Computed values

[r²SCAN+rVV10] C13H14Cl2SiZr (P-1): volume of the conventional unit cell = 665.9 Å³, number of formula units Z = 2
[DFT (PBEsol)] Na2PbZnF6 (#225): unit cell volume (40 atoms) = 664.9 Å³, volume per atom = 16.62 Å³
[HSE06 hybrid DFT] Co2Si (#225): unit cell volume (12 atoms) = 141.6 Å³, volume per atom = 11.80 Å³
[r2SCAN meta-GGA] Cs2AgLuCl6 (Fm-3m): unit cell volume (40 atoms) = 1202 Å³, volume per atom = 30.05 Å³
[r²SCAN-L] Cd5Se4Te (#160): conventional cell volume (hexagonal axes) = 911.1 Å³, number of formula units Z = 3
[HSE06 hybrid DFT] LaScGa2 (#123): cell volume V (4 atoms) = 90.26 Å³
[r2SCAN meta-GGA] Hf3Zr3In2 (#47): unit cell volume = 175.1 Å³, number of formula units Z = 1
[PET-MAD-S 1.6 (machine-learned potential)] Ba3ZnP2S (#123): unit cell volume = 233.7 Å³, number of atoms in the cell = 7, volume per atom = 33.38 Å³
[LAK] Si2GeGa (#8): cell volume V = 162.2 Å³, number of atoms in the cell = 8
[r²SCAN+rVV10] BaCeP2 (Fd-3m): unit-cell volume (Z = 16) = 1837 Å³
[r2SCAN meta-GGA] zinc-blende ZnO: unit cell volume (Z = 4) = 94.80 Å³, volume per atom = 11.85 Å³
[DFT-LDA] WCl3 (R-3c) (remark: doubtful: a missing or small moment may come from starting with too little spin, or none): unit cell volume (hexagonal axes) = 470.2 Å³, number of formula units Z = 6
[PET-OMAD-S (machine-learned potential)] TaNb2AsP2 (#44): unit cell volume = 385.7 Å³, number of formula units Z = 4
[r²SCAN+rVV10] TiWO5 (I4mm): conventional cell volume (14 atoms) = 242.8 Å³
[r²SCAN+rVV10] ZnCo4S5 (R3m): cell volume V (hexagonal axes) = 543.0 Å³, number of formula units Z = 3
[MACE-MPA-0 (machine-learned potential)] C16 Zr2Ni (#140): volume of the conventional unit cell = 224.4 Å³, number of atoms in the cell = 12